Calculated properties

- MnFe2Sb2(PO4)6 in R-3: hybrid DFT (HSE06) ion-clamped dielectric constant 2.96, refractive index 1.72, linear birefringence 0.007, normal-incidence reflectivity from ε∞ 0.070, electronic polarizability volume 41.5 Å³ per formula unit
- YMn2Al in Pmc21: DFT (r2SCAN) Y 4d electron count per atom (filled states) 2.2, occupied Y 4d band center relative to the Fermi level -1.97 eV, Mn 3d electron count per atom (filled states) 5.6, occupied Mn 3d band center relative to the Fermi level -3.12 eV, Al 3p electron count per atom (filled states) 2.6, occupied Al 3p band center relative to the Fermi level -2.33 eV
- rutile GeO2, Li hopping between interstitial positions, charge state +1: RPA+ on HSE06's orbitals (remark: In this method r2SCAN's two structures are level within 0.03 eV, so they probably aren't its own minimum and saddle, and its own barrier may be higher; this method missed its lab check) migration barrier along [0 0 1] 0.01 eV
- Hf3GeN2 in P63/mmc: MACE-MPA-0 (machine-learned potential) lowest zone-center optical phonon frequency (negative if imaginary) 42.97 1/cm
- MgAsP in Pna21: hybrid DFT (HSE06) calculated electronic band gap 1.99 eV
- KZnAs in P-6m2, at 300 kelvin: r2SCAN+rVV10 median group velocity of heat-carrying phonons along the direction of highest thermal conductivity 2.2 km s⁻¹, median τph (heat carriers, highest-κ direction) 8.9 ps
- Ba2ZrOSe3 in Immm: r2SCAN+rVV10 electron effective mass me* along the c direction 0.36 m0, electron mass parallel to the b-axis 0.52 m0, effective mass of electrons along the crystallographic a axis 2.0 m0
- c-BN, vacancy–Mg defect pair (VB–MgB): PBE0 (remark: Mg_B–v_B(+1) can rearrange into a lower defect; the host may rearrange around Mg_B–v_B(+1); Mg_B–v_B can rearrange into a lower defect) Eb (isolated defects minus complex) for Mg_B^0 + v_B^1+ → (Mg_B–v_B)^1+ 1.16 eV
- Zr5Ni2Rh in I4/mcm: DFT (r2SCAN) calculated electronic band gap 0.00 eV
- YAl8 in I4/mmm: DFT (r2SCAN) mean Bader charge on yttrium atoms 1.29 e, mean Bader charge on aluminum atoms -0.16 e
- BaAlGeH in P3m1, at 300 K: DFT (r2SCAN) ω at 50% κph accumulation (100 nm grains) 72 1/cm, ω at 90% κph accumulation (100 nm grains) 135 1/cm
- AgNb3O8 in P21/c: r2SCAN shifted to the HSE06 gap threshold energy for direct absorption of 1 per micrometer 3.33 eV, calculated absorption onset relative to the band gap 0.10 eV, threshold energy for direct absorption of 10 per micrometer 3.47 eV, coefficient of direct absorption for 589 nm light 0.00 per μm, theoretical maximum power conversion efficiency of a 0.5 μm thick solar cell from direct absorption 2.0 %
- SrPdSnSb in Cmcm: r2SCAN+rVV10 strontium electric field gradient (Vzz) 2.34 ×10²¹ V/m², ηQ(Sr) 0.01, magnitude of CQ(Sr) 17.2 MHz, highest Sr NQR frequency 2.87 MHz, palladium electric field gradient (Vzz) 1.26 ×10²¹ V/m², ηQ(Pd) 0.46
- SmCoSi in P4/nmm: DFT (r2SCAN) CIELAB lightness L* 74, CIELAB a* -4, b* 9, CIELAB chroma 10
- BaCu2InS4 in I222: DFT (r2SCAN) density of states within about 0.2 eV of the Fermi energy 0.417 states/eV per atom
- CuScSnTeSe2 in Cmcm: DFT (r2SCAN) mean Bader charge on copper atoms 0.21 e, mean Bader charge on scandium atoms 1.75 e, mean Bader charge on tin atoms 0.94 e, mean Bader charge on tellurium atoms -0.84 e, mean Bader charge on selenium atoms -1.03 e
- CaY3Se4 in I4/mmm: DFT (r2SCAN) C11 184 GPa, C12 25.0 GPa, C13 19.9 GPa, C33 187 GPa, C44 25.4 GPa, C66 24.5 GPa
- NbPt7 in C2/m: DFT (r2SCAN) G-modulus 92.8 GPa, Young modulus 250 GPa, Poisson's ratio 0.35, density 19.6 g/cm^3, inverse volume compressibility 269 GPa, elastic anisotropy index Aᵁ 0.49
- rhombohedral B4C, at 600 kelvin: DFT (r2SCAN) median mean free path (MFP) of heat-conducting phonons 75 nm, median vg (heat carriers) 7.9 km s⁻¹, κ-weighted median phonon relaxation time 8.4 ps
- Li3PuS4 in P2/c: DFT (r2SCAN) mean Bader charge on lithium atoms 0.90 e, mean Bader charge on plutonium atoms 1.94 e, mean Bader charge on sulfur atoms -1.16 e
- PdPu2N2 in I4/mmm: DFT (r2SCAN) formation enthalpy -1.27 eV atom⁻¹
- CuGa2Se3S in P1: DFT (r2SCAN) copper electric field gradient (Vzz) -2.18 ×10²¹ V/m², ηQ(Cu) 0.77, magnitude of CQ(Cu) 11.6 MHz, highest Cu NQR frequency 6.34 MHz, sulfur electric field gradient (Vzz) -9.49 ×10²¹ V/m², ηQ(S) 0.62
- CuAuSb4 in P21/c: DFT (r2SCAN) width of the energy range where the principal components of Re ε differ in sign 0.00 eV, interband ε2 averaged over 800–2500 nm 46
- YSb3Te6 in P21/m: r2SCAN+rVV10 formation enthalpy -0.48 eV atom⁻¹